Simulation summary

HSE06 hybrid DFT run on orthorhombic TiO(SeO₄) in Pnma, no. 62 finished: calculated direct band gap = 5.11 eV
HSE06 hybrid DFT run on rhombohedral BiBr₃ in R-3, no. 148 finished: calculated direct band gap = 3.52 eV, calculated band gap including spin-orbit coupling = 2.60 eV
HSE06 hybrid DFT run on orthorhombic BrF₅ in Cmc2₁, no. 36 finished: calculated direct band gap = 5.40 eV
HSE06+D3 run on rhombohedral HfCl₂ in R-3m, no. 166 finished: calculated direct band gap = 2.23 eV, ρ = 6.70 g/cm^3
HSE06 hybrid DFT run on rhombohedral K₂Zn(CO₃)₂ in R-3m, no. 166 finished: calculated direct band gap = 5.08 eV
HSE06 hybrid DFT run on rhombohedral LiYS₂ in R-3m, no. 166 finished: calculated direct band gap = 4.01 eV
HSE06 hybrid DFT run on tetragonal KCuF₂ in I4₁/amd, no. 141 finished: calculated direct band gap = 3.78 eV
HSE06 hybrid DFT run on monoclinic Zn(IO₃)(OH) in Cc, no. 9 finished: calculated direct band gap = 5.21 eV
r2SCAN meta-GGA run on LiMgScIrO6 in R3 finished: calculated direct band gap = 0.71 eV
r2SCAN+U run on Li2NiTiO4 in I4/mmm finished: calculated direct band gap = 2.44 eV
HSE06 hybrid DFT run on tetragonal Ba₃SiO₅ in I4/mcm, no. 140 finished: calculated direct band gap = 5.04 eV
HSE06+D3 run on monoclinic NaSbTeSe in Cm, no. 8 finished: calculated direct band gap = 0.51 eV, ρ = 5.30 g/cm^3, energy relative to competing phases = 16 meV atom⁻¹
HSE06 hybrid DFT run on monoclinic BaGa₂As₂ in P2₁/c, no. 14 finished: calculated direct band gap = 1.83 eV
HSE06 hybrid DFT run on tetragonal Ca₂BrClF₂ in P4mm, no. 99 finished: calculated direct band gap = 6.76 eV
r2SCAN meta-GGA run on monoclinic LiBeN in P2₁/c, no. 14 finished: calculated direct band gap = 3.48 eV
HSE06+D3 run on trigonal Bi₃TeCl₇ in P3m1, no. 156 finished: calculated direct band gap = 3.42 eV, ρ = 4.83 g/cm^3, energy relative to competing phases = 49 meV atom⁻¹
DFT (PBE) run on orthorhombic Tl₂Ca₂O₅ in Cmcm, no. 63 finished: calculated direct band gap = 0.96 eV
r2SCAN meta-GGA run on MgBeS2 in I-42d finished: calculated direct band gap = 3.66 eV
HSE06 hybrid DFT run on orthorhombic Ga₂Te₃ in Imm2, no. 44 finished: calculated direct band gap = 1.18 eV
HSE06 hybrid DFT run on tetragonal Li₃VS₄ in I-42m, no. 121 finished: calculated direct band gap = 2.81 eV
HSE06 hybrid DFT run on tetragonal Cu₂FeGaTe₄ in P-4m2, no. 115 finished: calculated direct band gap = 1.00 eV
r2SCAN+rVV10 run on orthorhombic CsAu in Pnma, no. 62 finished: calculated direct band gap = 0.79 eV
HSE06 hybrid DFT run on Bi2GaO4Br in P4/nbm finished: calculated direct band gap = 3.35 eV
HSE06 hybrid DFT run on chalcopyrite CuAlTe₂ finished: calculated direct band gap = 2.20 eV [expt.: band gap = 2.06 eV (chalcopyrite, 300 K)]